sapphire (Al<sub>2</sub>O<sub>3</sub>), complex of a zinc-on-aluminum substitution and a copper interstitial | HSE06 (remark: the host may rearrange around Zn_Al–Cu_i(-2); Zn_Al–Cu_i can rearrange into a lower defect) | metastable trap level E<sub>t</sub> − E<sub>v</sub> (2−/−): 7.41 eV | metastable trap depth E<sub>c</sub> − E<sub>t</sub> (2−/−): 0.70 eV